Simulation summary

Within r2SCAN meta-GGA, a neutral interstitial hydrogen atom (H_i) in V2O5 [#9] (28-atom supercell, V-rich conditions) is found to have an E_f of -0.74 eV. Within r²SCAN + SOC, holes in LaSnSbO6 [P312] is found to have a thermopower at 900 K for a doping level of 1e+18 cm⁻³ of 867 μV K⁻¹, a thermopower at 900 K for a doping level of 1e+19 cm⁻³ of 669 μV K⁻¹, a thermopower at 900 K for a doping level of 1e+20 cm⁻³ of 471 μV K⁻¹ and a thermopower at 900 K for a doping level of 1e+21 cm⁻³ of 272 μV K⁻¹. Ti4GeC2P [#187] (+1% uniaxial deformation along [11-20]) was studied in r2SCAN meta-GGA, where its electronic density of states near the Fermi level (within about 0.2 eV) equals 0.381 states/eV per atom, its ΔE vs. the undeformed cell equals 1.092 meV per atom and its longitudinal stress in uniaxial tension (+) or compression (−) equals 2.651 GPa. As measured, MgSe (zinc blende, F-43m) has a band gap of 4.05 eV (300 K). Within HSE06+D3, MgSe [P4/nmm] is found to have a theoretical smallest valence-to-conduction band gap at the same k-point of 3.043 eV. Within HSE06 + SOC, n-type carriers in NaAlP2S6 [#43] is found to have a thermopower at 900 K for a doping level of 1e+18 cm⁻³ of -651 μV K⁻¹, a thermopower at 900 K for a doping level of 1e+19 cm⁻³ of -453 μV K⁻¹, a thermopower at 900 K for a doping level of 1e+20 cm⁻³ of -257 μV K⁻¹ and a thermopower at 900 K for a doping level of 1e+21 cm⁻³ of -75 μV K⁻¹. CsBaCoF6 [Imma] was studied in r²SCAN+U, where its per-atom electron population of the occupied F(2p) states equals 5.7 and its centroid of the occupied F 2p PDOS (E_VBM = 0) equals -1.82 eV. Y2ScRu3 [#65] was studied in r2SCAN meta-GGA, where its volume equals 18.4 Å³ per atom. P on S's site in LiInSeS [Pna21] was studied in the study of a defect (r²SCAN+rVV10, against HSE06's band edges), where its ΔHf of the defect at EF = E_VBM + Eg/2 in its most favorable growth limit equals 1.53 eV.